First-principles data

We ran DFT-r2SCAN on Ta7VC4 (Pm) and found that its volume of the unit cell (12 atoms) is 161.5 Å³.

When zinc-blende BeS is calculated with DFT-PBE, the volume of the unit cell is 115.9 Å³, the number of formula units Z is 4 and the volume per atom is 14.49 Å³.